According to r²SCAN, RbK₂Cu₃P₂ (R-3m) has a conventional cell volume (hexagonal axes) of 568.8 Å³ and a number of atoms in the cell of 24. At the HSE06+D3(BJ) level, Hf₃ZrS₈ (Pm) shows a conventional cell volume of 258.2 Å³, a number of formula units Z of 1 and a volume per atom of 21.52 Å³. According to MS2, Li3Y2ScS3Te3 (P31m) has a conventional cell volume of 306.0 Å³ and a number of formula units Z of 1. At the PET-OMAD-S (machine-learned potential) level, pyrite-type NiP₂ shows a conventional cell volume (Z = 4) of 157.5 Å³. At the HSE06 level, TlTaO4 (I41/a) shows a conventional cell volume of 292.3 Å³ and a number of formula units Z of 4. According to r²SCAN, SrLaTaO4F2 (P-1) has a conventional cell volume (Z = 2) of 263.5 Å³. According to MACE-MPA-0 (machine-learned potential), AlInSe2 (P4/mmm) has a conventional cell volume of 93.81 Å³ and a number of formula units Z of 1. According to MACE-MPA-0+D3(BJ) (machine-learned potential), Ca₅As₃H (P6₃/mcm) has a conventional cell volume (18 atoms) of 402.3 Å³ and a volume per atom of 22.35 Å³. At the SevenNet-l3i5 (machine-learned potential) level, Fe₂Ga (I4/mcm) shows a conventional cell volume of 162.1 Å³ and a number of atoms in the cell of 12. At the r2SCAN+rVV10 level, GeSi₅ (P-3m1) shows a conventional cell volume (12 atoms) of 245.2 Å³. At the r2SCAN+D3(BJ)-ATM level, Hf3Zr5O4 (Imm2) shows a conventional cell volume of 376.4 Å³ and a number of atoms in the cell of 24. At the r²SCAN level, W3TaMo2Al2 (Pmm2) shows a conventional cell volume (8 atoms) of 124.6 Å³. At the PET-OMAD-S+D3(BJ) (machine-learned potential) level, NaLiSe (F-43m) shows a conventional cell volume of 250.4 Å³ and a number of formula units Z of 4. At the r²SCAN level, RuGe2 (C2/m) shows a conventional cell volume (Z = 4) of 186.7 Å³. According to r2SCAN+U, Ca₃Y₉Al₁₈CrSiO₄₈ (P1) has a conventional cell volume of 866.4 Å³ and a number of formula units Z of 1. At the GGA-PBE level, Ta2RuRhSb2 (I-42d) shows a conventional cell volume of 476.2 Å³ and a number of atoms in the cell of 24. According to MACE-MPA-0 (machine-learned potential), Nb₃TaRu₄ (P4/mmm) has a conventional cell volume (8 atoms) of 129.2 Å³. According to r²SCAN, KPt₂Ge₂ (I4/mmm) has a conventional cell volume (Z = 2) of 225.7 Å³. According to GGA-PBE, Ta₂WOs (Fm-3m) has a conventional cell volume (Z = 4) of 264.2 Å³ and a volume per atom of 16.51 Å³. According to GGA-PBEsol, Cu4OSe (P-43m) has a conventional cell volume (6 atoms) of 102.1 Å³. According to r2SCAN+rVV10, TiSi₂O₆ (C2/c) has a conventional cell volume (36 atoms) of 415.1 Å³. According to r2SCAN0, Cu₂ZnSnSe₃S (Cm) has a conventional cell volume of 355.1 Å³ and a number of formula units Z of 2. According to rev-vdW-DF2, CsCdInTe₃ (C2/c) has a conventional cell volume (Z = 16) of 3894 Å³. At the GGA-PBEsol level, TiV₅ (P-3m1) shows a conventional cell volume (6 atoms) of 81.45 Å³. At the r2SCAN+rVV10 level, BaYCuTe3 (Cmcm) shows a conventional cell volume (Z = 4) of 740.9 Å³. At the GGA-PBEsol level, HfIrFeB₂ (I-4m2) shows a conventional cell volume of 110.8 Å³, a number of formula units Z of 2 and a volume per atom of 11.08 Å³. At the MS1 level, Ta₄MoW₅ (P4/mmm) shows a conventional cell volume of 163.1 Å³, a number of atoms in the cell of 10 and a volume per atom of 16.31 Å³. According to r2SCAN+rVV10, Ta₂NbBi (P4/mmm) has a conventional cell volume of 435.6 Å³ and a number of formula units Z of 5. At the vdW-DF-C09 level, La₃AgN₃ (P4/mmm) shows a conventional cell volume (7 atoms) of 127.7 Å³. According to GGA-PBE, KRu₂Si₂ (I4/mmm) has a conventional cell volume (Z = 2) of 212.2 Å³. According to GGA-PBEsol, PtNi2Sn4 (R-3m) has a conventional cell volume (hexagonal axes) of 396.0 Å³ and a number of formula units Z of 3. According to r²SCAN, KHI₂ (I4/mcm) has a conventional cell volume (Z = 4) of 558.6 Å³.